Simulation summary

Crystal; Symmetry; System; Functional; Remark; Formation energy (E_F = E_g/2) [eV]
C15H13ClN2O2S; P-1; C vacancy, site 2i at 0.24 0.99 0.43, in equilibrium with the phases into which the crystal would decompose; r2SCAN+rVV10 with HSE06 band edges; further charges may be stable; 0.18
KCuZrS3 (potassium copper zirconium sulfide); Cmcm, #63; N substitutional on S, 8f site at (0, 0.38, 0.55), most favorable growth conditions for the defect; r2SCAN with HSE06 band edges; -; 1.19
YAlTeO6; P-31c, #163; Te antisite on the Al site, under the most favorable growth conditions for the defect; r2SCAN with HSE06 band edges; further charges may be stable; 2.59
grossular (Ca3Al2Si3O12); -; Al-site vacancy, under the most favorable growth conditions for the defect; r2SCAN with HSE06 band edges; further charges may be stable; 3.17